Computed values

Q: What does r2SCAN give for strontium iodide [Pbca, orthorhombic]?
A: The total spin moment per formula unit is 0.00 μB.

Task: estimate the r2SCAN result for RuKS2 [I-42d, tetragonal].
Answer: total spin moment per formula unit 0.00 μB

Q: What does r2SCAN+rVV10 give for Cu2Tl3Br5 [R32, rhombohedral]?
A: The total spin moment per formula unit is 0.00 μB.

Q: What does r2SCAN+rVV10 give for chromium(II) sulfide [I4/m, tetragonal]?
A: The total spin moment per formula unit is 0.00 μB.